First-principles data

alpha-NaS by DFT-PBE -> unit cell volume 274.4 Å³, number of atoms in the cell 12
tetragonal Bi2O6PbZr (I-42m) by DFT-PBEsol -> unit cell volume 314.8 Å³, number of atoms in the cell 20, volume per atom 15.74 Å³
hexagonal AlHg (P-6m2) by PET-MAD-S 1.6 (machine-learned potential) (remark: doubtful: it relaxed to a cell whose proportions differ from the given one's by over 8%) -> conventional cell volume 40.19 Å³, number of formula units Z 1
monoclinic Cs2Cu3F10Ni (C2/m) by r²SCAN+U -> volume of the conventional unit cell (Z = 2) 501.8 Å³
hexagonal Al5Cu (P-62m) by HISS -> unit cell volume 92.73 Å³, number of atoms in the cell 6, volume per atom 15.46 Å³
monoclinic Ag2AlBS4 (C2) by hybrid DFT (HSE06) -> unit cell volume 298.4 Å³, number of atoms in the cell 16
monoclinic FeO4Zn3 (Pm) by r²SCAN+U -> cell volume (Z = 1) 96.08 Å³
Ta2TiGeSi5 (C2) by DFT (r2SCAN) -> volume of the unit cell 261.5 Å³, number of atoms in the cell 18